DFT results

Formula; Space group; Method; Remark; Total spin moment [μB per formula unit]
Rb2KFe2F7; I4/mmm; PBE+U; -; 0.00
Ba7Cu24ZnO32; Fmm2; PBEsol; the magnetic order is undecided; 0.00
Mn6Fe3Co2Ge; Cmmm; optPBE-vdW; another spin order may be lower; 21.11
manganese diselenide; P-3m1; vdW-DF-cx; -; 2.95